Cr2Ga2SeS5 (space group Cm) by r2SCAN+rVV10 → mean distance from Se to its 3 nearest neighbours 2.443 Å, mean distance from S to its 3 nearest neighbours 2.369 Å